Calculated properties

Compound	Symmetry	Case	Functional	Remark	Result
tetragonal GaLa5Te8	I-4	mobile holes (h⁺)	r2SCAN with spin–orbit coupling	The undoped crystal's own electrons and holes change the coefficient by 10 μV/K or more up to 10¹⁸ per cm³ at 900 K, and the second set's often at heavier doping and lower temperature too. Those values hang on the gap, and on giving electrons and holes the same relaxation time. r2SCAN usually makes a gap too narrow. HSE06 gives these bands a gap of 1.38 eV	largest ratio of power factor to scattering time at 300 K 11 ×10¹⁰ W/(m K² s); largest ratio of power factor to scattering time at 600 K 18 ×10¹⁰ W/(m K² s); largest ratio of power factor to scattering time at 900 K 20 ×10¹⁰ W/(m K² s)
monoclinic C6H3Li2N3O7	P21	mobile holes (h⁺)	r2SCAN with spin–orbit coupling	The holes are so heavy that they may hop rather than move in bands, which the calculation assumes	largest ratio of power factor to scattering time at 300 K 6.9 ×10¹⁰ W/(m K² s); largest ratio of power factor to scattering time at 600 K 7.1 ×10¹⁰ W/(m K² s); largest ratio of power factor to scattering time at 900 K 6.1 ×10¹⁰ W/(m K² s)
monoclinic BCa2ClO3	P21/c	conduction-band electrons	r2SCAN with spin–orbit coupling	-	largest ratio of power factor to scattering time at 600 K 7.8 ×10¹⁰ W/(m K² s); largest ratio of power factor to scattering time at 900 K 14 ×10¹⁰ W/(m K² s)
MgSiAsP	Cc	holes	HSE06 with spin–orbit coupling	-	(PF/τ)_max (300 K, abs(S) ≥ 100 μV/K) 24 ×10¹⁰ W/(m K² s)
monoclinic Ag3P2S8Y	C2/c	conduction-band electrons	HSE06 with spin–orbit coupling	-	largest ratio of power factor to scattering time at 300 K 11 ×10¹⁰ W/(m K² s); largest ratio of power factor to scattering time at 600 K 21 ×10¹⁰ W/(m K² s); largest ratio of power factor to scattering time at 900 K 24 ×10¹⁰ W/(m K² s)
monoclinic Ca2N3V	C2/c	conduction-band electrons	r2SCAN with spin–orbit coupling	-	largest ratio of power factor to scattering time at 300 K 12 ×10¹⁰ W/(m K² s); largest ratio of power factor to scattering time at 600 K 21 ×10¹⁰ W/(m K² s); largest ratio of power factor to scattering time at 900 K 26 ×10¹⁰ W/(m K² s)
trigonal CaO6SbV	P-31c	mobile holes (h⁺)	HSE06 with spin–orbit coupling	-	largest ratio of power factor to scattering time at 300 K 22 ×10¹⁰ W/(m K² s); largest ratio of power factor to scattering time at 600 K 25 ×10¹⁰ W/(m K² s); largest ratio of power factor to scattering time at 900 K 24 ×10¹⁰ W/(m K² s)
tetragonal F2Sr2Te	I4/mmm	mobile holes (h⁺)	HSE06 with spin–orbit coupling	-	largest ratio of power factor to scattering time at 300 K 46 ×10¹⁰ W/(m K² s); largest ratio of power factor to scattering time at 600 K 94 ×10¹⁰ W/(m K² s); largest ratio of power factor to scattering time at 900 K 130 ×10¹⁰ W/(m K² s)
tetragonal Cs3H5Pd	P4/mbm	mobile holes (h⁺)	HSE06 with spin–orbit coupling	-	largest ratio of power factor to scattering time at 300 K 3.5 ×10¹⁰ W/(m K² s); largest ratio of power factor to scattering time at 600 K 9.2 ×10¹⁰ W/(m K² s); largest ratio of power factor to scattering time at 900 K 17 ×10¹⁰ W/(m K² s)
rhombohedral InS2Sc	R-3m	mobile holes (h⁺)	r2SCAN with spin–orbit coupling	The undoped crystal's own electrons and holes change the coefficient by 10 μV/K or more up to 10¹⁸ per cm³ at 600 K and up to 10¹⁹ at 900 K, and the second set's often at heavier doping and lower temperature too. Those values hang on the gap, and on giving electrons and holes the same relaxation time. r2SCAN usually makes a gap too narrow. HSE06 gives these bands a gap of 0.82 eV	largest ratio of power factor to scattering time at 300 K 3.4 ×10¹⁰ W/(m K² s); largest ratio of power factor to scattering time at 600 K 9.0 ×10¹⁰ W/(m K² s); largest ratio of power factor to scattering time at 900 K 16 ×10¹⁰ W/(m K² s)
monoclinic BaIn2P2	P21/m	conduction-band electrons	r2SCAN with spin–orbit coupling	The undoped crystal's own electrons and holes change the coefficient by 10 μV/K or more up to 10¹⁸ per cm³ at 900 K, and the second set's often at heavier doping and lower temperature too. Those values hang on the gap, and on giving electrons and holes the same relaxation time. r2SCAN usually makes a gap too narrow. HSE06 gives these bands a gap of 0.96 eV	largest ratio of power factor to scattering time at 300 K 4.5 ×10¹⁰ W/(m K² s); largest ratio of power factor to scattering time at 600 K 11 ×10¹⁰ W/(m K² s); largest ratio of power factor to scattering time at 900 K 17 ×10¹⁰ W/(m K² s)
La4Ti3O12	R-3	holes	r2SCAN with spin–orbit coupling	-	largest ratio of power factor to scattering time at 300 K 19 ×10¹⁰ W/(m K² s); largest ratio of power factor to scattering time at 600 K 24 ×10¹⁰ W/(m K² s); largest ratio of power factor to scattering time at 900 K 25 ×10¹⁰ W/(m K² s)
SrAl2O4	C2	electrons	r2SCAN with spin–orbit coupling	-	largest ratio of power factor to scattering time at 300 K 2.7 ×10¹⁰ W/(m K² s); largest ratio of power factor to scattering time at 600 K 7.7 ×10¹⁰ W/(m K² s); largest ratio of power factor to scattering time at 900 K 14 ×10¹⁰ W/(m K² s)
monoclinic CsO12P3Th2	C2/c	mobile holes (h⁺)	HSE06 with spin–orbit coupling	-	largest ratio of power factor to scattering time at 300 K 6.4 ×10¹⁰ W/(m K² s)
hexagonal AgCaP	P-62m	conduction-band electrons	HSE06 with spin–orbit coupling	-	largest ratio of power factor to scattering time at 300 K 0.97 ×10¹⁰ W/(m K² s); largest ratio of power factor to scattering time at 600 K 2.6 ×10¹⁰ W/(m K² s); largest ratio of power factor to scattering time at 900 K 5.9 ×10¹⁰ W/(m K² s)
monoclinic Ag3P11	Cm	mobile holes (h⁺)	HSE06 with spin–orbit coupling	-	largest ratio of power factor to scattering time at 300 K 2.7 ×10¹⁰ W/(m K² s); largest ratio of power factor to scattering time at 600 K 7.1 ×10¹⁰ W/(m K² s); largest ratio of power factor to scattering time at 900 K 13 ×10¹⁰ W/(m K² s)
orthorhombic silicon monotelluride (SiTe)	Cmc21	mobile holes (h⁺)	r2SCAN with spin–orbit coupling	The undoped crystal's own electrons and holes change the coefficient by 10 μV/K or more up to 10¹⁸ per cm³ at 600 K and up to 10¹⁹ at 900 K, and the second set's often at heavier doping and lower temperature too. Those values, of which some even have their sign reversed, hang on the gap, and on giving electrons and holes the same relaxation time. r2SCAN usually makes a gap too narrow. HSE06 gives these bands a gap of 0.91 eV	largest ratio of power factor to scattering time at 300 K 22 ×10¹⁰ W/(m K² s); largest ratio of power factor to scattering time at 600 K 49 ×10¹⁰ W/(m K² s); largest ratio of power factor to scattering time at 900 K 70 ×10¹⁰ W/(m K² s)
orthorhombic tin dioxide (SnO2)	Pbcn	conduction-band electrons	r2SCAN with spin–orbit coupling	-	largest ratio of power factor to scattering time at 300 K 1.9 ×10¹⁰ W/(m K² s); largest ratio of power factor to scattering time at 600 K 5.4 ×10¹⁰ W/(m K² s); largest ratio of power factor to scattering time at 900 K 9.8 ×10¹⁰ W/(m K² s)
orthorhombic Br2Tl	Pnna	conduction-band electrons	HSE06 with spin–orbit coupling	-	(PF/τ)_max (300 K, abs(S) ≥ 100 μV/K) 3.2 ×10¹⁰ W/(m K² s)
Ba2LaInO5	Cmc21	electrons	r2SCAN with spin–orbit coupling	-	largest ratio of power factor to scattering time at 300 K 2.7 ×10¹⁰ W/(m K² s); largest ratio of power factor to scattering time at 600 K 7.4 ×10¹⁰ W/(m K² s); largest ratio of power factor to scattering time at 900 K 13 ×10¹⁰ W/(m K² s)
orthorhombic Bi2Ca2O7	Imma	mobile holes (h⁺)	r2SCAN with spin–orbit coupling	The undoped crystal's own electrons and holes change the coefficient by 10 μV/K or more up to 10¹⁹ per cm³ at 900 K, and the second set's often at heavier doping and lower temperature too. Those values, of which some even have their sign reversed, hang on the gap, and on giving electrons and holes the same relaxation time. r2SCAN usually makes a gap too narrow. HSE06 gives these bands a gap of 1.93 eV	largest ratio of power factor to scattering time at 300 K 19 ×10¹⁰ W/(m K² s); largest ratio of power factor to scattering time at 600 K 27 ×10¹⁰ W/(m K² s); largest ratio of power factor to scattering time at 900 K 27 ×10¹⁰ W/(m K² s)
trigonal CaCu2S2	P-3m1	conduction-band electrons	r2SCAN with spin–orbit coupling	-	(PF/τ)_max (300 K, abs(S) ≥ 100 μV/K) 1.9 ×10¹⁰ W/(m K² s)
tetragonal AgGaSnTe4	I-4	mobile holes (h⁺)	r2SCAN with spin–orbit coupling	The undoped crystal's own electrons and holes change the coefficient by 10 μV/K or more up to 10¹⁹ per cm³ at 900 K, and the second set's often at heavier doping and lower temperature too. Those values hang on the gap, and on giving electrons and holes the same relaxation time. r2SCAN usually makes a gap too narrow. HSE06 gives these bands a gap of 0.96 eV	largest ratio of power factor to scattering time at 300 K 6.2 ×10¹⁰ W/(m K² s); largest ratio of power factor to scattering time at 600 K 21 ×10¹⁰ W/(m K² s); largest ratio of power factor to scattering time at 900 K 35 ×10¹⁰ W/(m K² s)
monoclinic scandium(III) sulfide (Sc2S3)	C2/m	conduction-band electrons	r2SCAN with spin–orbit coupling	-	largest ratio of power factor to scattering time at 300 K 12 ×10¹⁰ W/(m K² s); largest ratio of power factor to scattering time at 600 K 31 ×10¹⁰ W/(m K² s); largest ratio of power factor to scattering time at 900 K 48 ×10¹⁰ W/(m K² s)